First-principles data

Compound  Space group  System  Functional  Remark  Result
pyrite-type MgSe₂  -  -  r2SCAN, harmonic, at constant volume  -  r2SCAN harmonic phonon heat capacity at 298 K 70.2 J/(mol K)
Cr₄N  Cmmm  pressure: 7.5 GPa  PBEsol+DMFT  -  electronic specific-heat coefficient γ 19.325 mJ/(mol K²)
Th₃P₂N₂  R-3m  -  r2SCAN, quasi-harmonic to first order, at constant pressure, with the electrons' part, if any  -  r2SCAN-calculated heat capacity Cp at 300 K 154.7 J/(mol K)
MgRuPtGa  Pmmm  -  r2SCAN  -  energy above the convex hull 75 meV per atom; cohesive energy per atom 4.68 eV atom⁻¹; D(EF) 0.31 per eV per atom; unrenormalized Sommerfeld coefficient γ0 2.92 mJ/(mol K²); mass per unit volume 11.25 g cm⁻³; SOC-corrected formation energy -0.526 eV atom⁻¹
Ga₂Pt₃Mn  C2/m  -  r2SCAN  -  energy above the convex hull 81 meV per atom; cohesive energy per atom 4.97 eV atom⁻¹; D(EF) 0.21 per eV per atom; unrenormalized Sommerfeld coefficient γ0 3.00 mJ/(mol K²); mass per unit volume 14.63 g cm⁻³; SOC-corrected formation energy -0.615 eV atom⁻¹
RhZrSbSe5  C2/m  -  PET-MAD, harmonic, on a structure that the potential relaxed and DFT didn't  -  upper-to-lower edge frequency ratio of the lowest phonon band gap (machine-learning potential, 1 if no gap) 1.08; EZP (ML potential) 26.7 meV per atom; vibrational entropy at 298 K from a machine-learning potential 308.8 J/(mol K)
Sn₄Co₃  R-3m  -  r2SCAN  -  energy above the convex hull 91 meV per atom; cohesive energy per atom 3.80 eV atom⁻¹; D(EF) 0.40 per eV per atom; unrenormalized Sommerfeld coefficient γ0 6.58 mJ/(mol K²); mass per unit volume 8.40 g cm⁻³; SOC-corrected formation energy 0.093 eV atom⁻¹
Pd₃Te₄  C2/m  -  r2SCAN, harmonic, at constant volume  -  r2SCAN harmonic phonon heat capacity at 298 K 170.1 J/(mol K)
Ga₂AuSc₂  P4/mbm  -  r2SCAN  -  energy above the convex hull 2 meV per atom; cohesive energy per atom 4.19 eV atom⁻¹; D(EF) 0.50 per eV per atom; unrenormalized Sommerfeld coefficient γ0 5.95 mJ/(mol K²); mass per unit volume 7.66 g cm⁻³; SOC-corrected formation energy -0.771 eV atom⁻¹
NiCu₃  P6₃/mmc  -  PBEsol+DMFT  -  electronic specific-heat coefficient γ 6.240 mJ/(mol K²)
Ti4AsN3  P63/mmc  -  r2SCAN  -  energy above the convex hull 69 meV per atom; cohesive energy per atom 6.15 eV atom⁻¹; D(EF) 0.31 per eV per atom; unrenormalized Sommerfeld coefficient γ0 5.92 mJ/(mol K²); mass per unit volume 5.79 g cm⁻³
V₂P₅O₁₆  P2/c  -  r2SCAN+U  -  energy above the convex hull 3 meV per atom; D(EF) 0.16 per eV per atom; unrenormalized Sommerfeld coefficient γ0 8.5 mJ/(mol K²); mass per unit volume 2.67 g cm⁻³
SnIn₂Mg₅  Immm  -  r2SCAN  -  energy above the convex hull 59 meV per atom; cohesive energy per atom 2.20 eV atom⁻¹; D(EF) 0.36 per eV per atom; unrenormalized Sommerfeld coefficient γ0 6.72 mJ/(mol K²); mass per unit volume 4.33 g cm⁻³; SOC-corrected formation energy -0.122 eV atom⁻¹
La12Ni5Bi  Immm  -  r2SCAN  -  energy above the convex hull 16 meV per atom; cohesive energy per atom 4.36 eV atom⁻¹; D(EF) 0.91 per eV per atom; unrenormalized Sommerfeld coefficient γ0 38.5 mJ/(mol K²); mass per unit volume 6.82 g cm⁻³; SOC-corrected formation energy -0.318 eV atom⁻¹
In₂CdMg₃Gd₂La  Amm2  -  r2SCAN  -  energy above the convex hull 0.0 meV per atom; cohesive energy per atom 3.00 eV atom⁻¹; D(EF) 0.43 per eV per atom; unrenormalized Sommerfeld coefficient γ0 9.18 mJ/(mol K²); mass per unit volume 6.00 g cm⁻³
YRu2GeP  I4mm  -  PBEsol+DMFT  -  electronic specific-heat coefficient γ 4.240 mJ/(mol K²)
InZn₂Pd  P6₃/mmc  -  r2SCAN  -  energy above the convex hull 131 meV per atom; cohesive energy per atom 2.61 eV atom⁻¹; D(EF) 0.24 per eV per atom; unrenormalized Sommerfeld coefficient γ0 2.28 mJ/(mol K²); mass per unit volume 8.47 g cm⁻³
CoMn₃V₄  Pmmm  -  r2SCAN  -  energy above the convex hull 45 meV per atom; cohesive energy per atom 4.30 eV atom⁻¹; D(EF) 0.53 per eV per atom; unrenormalized Sommerfeld coefficient γ0 9.92 mJ/(mol K²); mass per unit volume 7.01 g cm⁻³
PtSi₂  Fm-3m  -  PET-OMAD-S (machine-learned potential)  -  coefficient of linear expansion at 300 K averaged over the three principal axes 10.37 ppm/°C; heat-capacity-weighted average of the mode Grüneisen parameters at 300 K 2.015; Cp at 300 K 67.59 J/(mol K); absolute entropy at 298.15 K 80.61 J/(mol K)
VAlO₄  Cmcm  -  harmonic phonons in HSE06 (as a correction to r2SCAN's)  -  S_vib (298 K, HSE06) 82.8 J/(mol K); harmonic vibrational specific heat Cv at T = 298 K calculated with HSE06 100.8 J/(mol K); upper edge divided by lower edge of the lowest-frequency gap in the HSE06 phonon spectrum (set to 1 without a gap) 1.06; highest Γ-point phonon frequency without LO-TO splitting (HSE06) 1025 cm^-1; largest imaginary phonon frequency (HSE06, given as negative, 0 if none) 0 cm^-1; lowest HSE06 optical phonon frequency at Γ (negative if imaginary) 190 cm^-1
MoIr3  P63/mmc  -  PBEsol+DMFT  -  electronic specific-heat coefficient γ 7.028 mJ/(mol K²)
Hf₁₅.₅Zr₁₀.₇La₁₀.₃Al₃.₂O₃₄.₉N₂₅.₃ glass  -  -  r2SCAN+rVV10  a learned potential made the glass  vibrational entropy at 300 K 2.59 k_B per atom; vibrational zero-point energy 64.5 meV per atom
Ni2AgCu3Al2  R3m  -  PBEsol+DMFT  -  electronic specific-heat coefficient γ 8.512 mJ/(mol K²)
Ti₂SiAsTe₂  P-4m2  -  r2SCAN+rVV10  -  energy above the convex hull 55 meV per atom; cohesive energy per atom 4.51 eV atom⁻¹; D(EF) 0.33 per eV per atom; unrenormalized Sommerfeld coefficient γ0 4.68 mJ/(mol K²); mass per unit volume 5.98 g cm⁻³; SOC-corrected formation energy -0.721 eV atom⁻¹
PtRuP  F-43m  -  PBEsol+DMFT  -  electronic specific-heat coefficient γ 2.568 mJ/(mol K²)
Al₃PdIr₂Hf₃  P-62m  -  r2SCAN  -  energy above the convex hull 0.0 meV per atom; cohesive energy per atom 6.30 eV atom⁻¹; D(EF) 0.49 per eV per atom; unrenormalized Sommerfeld coefficient γ0 10.35 mJ/(mol K²); mass per unit volume 11.99 g cm⁻³; SOC-corrected formation energy -0.953 eV atom⁻¹
Ba4Bi3O10  I4/mmm  -  r2SCAN  -  energy above the convex hull 22 meV per atom; cohesive energy per atom 4.63 eV atom⁻¹; D(EF) 0.15 per eV per atom; unrenormalized Sommerfeld coefficient γ0 5.9 mJ/(mol K²); mass per unit volume 7.51 g cm⁻³; SOC-corrected formation energy -1.993 eV atom⁻¹
Fe₃MnP₄  Pmm2  -  PBEsol+DMFT  -  electronic specific-heat coefficient γ 20.432 mJ/(mol K²)
Nb₂CuSe₄  P3m1  -  r2SCAN+rVV10  -  energy above the convex hull 34 meV per atom; cohesive energy per atom 4.92 eV atom⁻¹; D(EF) 0.42 per eV per atom; unrenormalized Sommerfeld coefficient γ0 6.93 mJ/(mol K²); mass per unit volume 6.61 g cm⁻³
Zr₃Sc₂MgN₆  C2/m  -  r2SCAN  -  energy above the convex hull 19 meV per atom; cohesive energy per atom 6.56 eV atom⁻¹; D(EF) 0.20 per eV per atom; unrenormalized Sommerfeld coefficient γ0 5.6 mJ/(mol K²); mass per unit volume 5.62 g cm⁻³
PtCoGe₈  C222  -  PBEsol+DMFT  -  electronic specific-heat coefficient γ 6.84 mJ/(mol K²)
KHPo  Pm  -  r2SCAN+rVV10  -  energy above the convex hull 21 meV per atom; cohesive energy per atom 2.47 eV atom⁻¹; D(EF) 0.37 per eV per atom; unrenormalized Sommerfeld coefficient γ0 2.64 mJ/(mol K²); mass per unit volume 4.58 g cm⁻³; SOC-corrected formation energy -0.547 eV atom⁻¹